r2SCAN+rVV10 predicts that a monoclinic Lu2WO6(001)/tetragonal zirconia(100) junction has a W_sep of 3.02 J/m2, a minimum interfacial distance of 1.87 Å and an interface dipole of 1.07 eV.
r2SCAN with HSE06 band edges gives a Ti vacancy in BaSrTi2O6 [I4mm] (remark: By its imaginary polar vibration the perfect crystal would distort at 0 K, and these numbers are for the undistorted form) an unpaired electron number in the q = +2 state of 0.00, an unpaired electron number in the q = +1 state of 1, an unpaired electron number in the q = 0 state of 0.00 and an unpaired electron number in the q = -4 state of 0.00.